Y$_3$ScO$_6$ (yttrium scandium oxide) (R$\bar{3}$) by r2SCAN meta-GGA -> magnetic moment 0.00 μB per formula unit
intermetallic V$_4$CrFe (P4/mmm) by r2SCAN meta-GGA -> magnetic moment 0.21 μB per formula unit
(NO)(CO$_2$)(BF$_4$) (P2$_1$/m) by r²SCAN+rVV10 -> magnetic moment 0.00 μB per formula unit
KMn$_5$Ge$_3$ (potassium manganese germanide) (P4/mmm) by r2SCAN meta-GGA -> magnetic moment 11.50 μB per formula unit
NaIrB (sodium iridium boride) (P4/nmm) by r2SCAN meta-GGA -> magnetic moment 0.00 μB per formula unit
K$_4$InPu$_3$O$_{12}$ (potassium indium plutonium oxide) (P$\bar{1}$) by r²SCAN+U -> magnetic moment 0.00 μB per formula unit
Sr$_2$Zr$_2$V$_2$O$_{11}$ (strontium zirconium vanadium oxide) (R32) by r2SCAN meta-GGA -> magnetic moment 0.00 μB per formula unit
intermetallic MgV$_2$Rh$_3$ (P4/mmm) by r2SCAN meta-GGA -> magnetic moment 0.00 μB per formula unit
Pd9Al16 (Fm-3m) by r2SCAN meta-GGA -> magnetic moment 0.00 μB per formula unit
Mn$_2$FeSi (manganese iron silicide) (F$\bar{4}$3m) by HSE06 hybrid DFT (remark: doubtful) -> magnetic moment 2.00 μB per formula unit
NpI$_3$Cl (Cmcm) by r²SCAN+rVV10 -> magnetic moment 0.00 μB per formula unit
cinnabar (HgS) (P3121) by r²SCAN+rVV10 -> magnetic moment 0.00 μB per formula unit
Nb3Ni2Si (Fd-3m) by GGA-PBEsol -> magnetic moment 0.00 μB per formula unit
1T-CrTe$_2$ by vdW-DF2 -> magnetic moment 2.5 μB per formula unit
Li$_2$SnGeS$_4$ (Cm) by r2SCAN meta-GGA -> magnetic moment 0.00 μB per formula unit
Ag$_2$HgGeSe$_2$S$_2$ (Pc) by r2SCAN meta-GGA -> magnetic moment 0.00 μB per formula unit
intermetallic Fe$_4$Ni$_3$ (I4/mmm) by SCAN+rVV10 -> magnetic moment 13.19 μB per formula unit
Cu$_3$PdSi$_4$O$_{12}$ (Pmma) by r²SCAN+U+rVV10 -> magnetic moment 0.00 μB per formula unit
PaWBeB (protactinium tungsten beryllium boride) (P2$_1$2$_1$2$_1$) by r2SCAN meta-GGA -> magnetic moment 0.00 μB per formula unit
ScZr$_2$N$_3$ (scandium zirconium nitride) (Immm) by r2SCAN meta-GGA -> magnetic moment 0.00 μB per formula unit
RbTlSe$_3$ (rubidium thallium selenide) (Cmc2$_1$) by r2SCAN meta-GGA -> magnetic moment 0.00 μB per formula unit
K$_2$SnCl$_2$F$_2$ (Pnma) by r²SCAN+rVV10 -> magnetic moment 0.00 μB per formula unit
SrHgO2 (R-3m) by HSE06 hybrid DFT -> magnetic moment 0.00 μB per formula unit
Ba$_4$Ir$_6$O$_{19}$ (barium iridium oxide) (I23) by r²SCAN+rVV10 -> magnetic moment 0.00 μB per formula unit